First-principles data

HSE06 + spin-orbit coupling run on HT-clinoenstatite MgSiO3, mobile holes (h⁺) finished: Seebeck coefficient at 300 K (doping 1e+18 per cm³) = 672 μV/K, Seebeck coefficient at 300 K (doping 1e+19 per cm³) = 474 μV/K, Seebeck coefficient at 300 K (doping 1e+20 per cm³) = 278 μV/K, Seebeck coefficient at 300 K (doping 1e+21 per cm³) = 106 μV/K
HSE06 + spin-orbit coupling run on In2Te2S (C2/m), mobile holes (h⁺) finished: Seebeck coefficient at 300 K (doping 1e+18 per cm³) = 472 μV/K, Seebeck coefficient at 300 K (doping 1e+19 per cm³) = 279 μV/K, Seebeck coefficient at 300 K (doping 1e+20 per cm³) = 116 μV/K, Seebeck coefficient at 300 K (doping 1e+21 per cm³) = 36 μV/K
HSE06 + spin-orbit coupling run on 2H-WS2 (P63/mmc), conduction electrons finished: Seebeck coefficient at 300 K (doping 1e+18 per cm³) = -630 μV/K, Seebeck coefficient at 300 K (doping 1e+19 per cm³) = -432 μV/K, Seebeck coefficient at 300 K (doping 1e+20 per cm³) = -238 μV/K, Seebeck coefficient at 300 K (doping 1e+21 per cm³) = -74 μV/K
HSE06 + spin-orbit coupling run on Zn2OS (I-42d), mobile holes (h⁺) finished: Seebeck coefficient at 300 K (doping 1e+18 per cm³) = 562 μV/K, Seebeck coefficient at 300 K (doping 1e+19 per cm³) = 367 μV/K, Seebeck coefficient at 300 K (doping 1e+20 per cm³) = 192 μV/K, Seebeck coefficient at 300 K (doping 1e+21 per cm³) = 84 μV/K